We ran MACE-MPA-0 (machine-learned potential) on the magnesium zirconium arsenide MgZr3As (Pm-3m) and found that its volume of the conventional unit cell is 128.0 Å³ and its number of formula units Z is 1. When the copper iron gallium oxide CuFeGaO4 (Imma) is calculated with r2SCAN+U, the conventional cell volume (Z = 4) is 292.6 Å³. We ran DFT-r2SCAN on TiO2 (P3221) and found that its unit cell volume is 178.1 Å³ and its number of atoms in the cell is 9. When perovskite NaMnF3 is calculated with r2SCAN+U+rVV10, the unit-cell volume is 248.0 Å³ and the number of atoms in the cell is 20. We ran DFT (LDA) on the magnesium zinc selenide MgZnSe2 (Pna2_1) and found that its unit-cell volume is 376.7 Å³, its number of atoms in the cell is 16 and its volume per atom is 23.54 Å³. We ran PET-MAD-S 1.6 (machine-learned potential) on Mo3In (P4/mmm) (remark: doubtful: it relaxed to a cell whose proportions differ from the given one's by over 8%) and found that its unit cell volume is 67.95 Å³ and its number of formula units Z is 1. When the indium gallium oxide In3GaO6 (R-3) is calculated with DFT-PBE, the unit cell volume (hexagonal axes) is 740.8 Å³ and the number of formula units Z is 6. When the barium tungsten oxide BaWO4 (I4_1/amd) is calculated with DFT-PBEsol, the conventional cell volume (Z = 4) is 454.8 Å³ and the volume per atom is 18.95 Å³.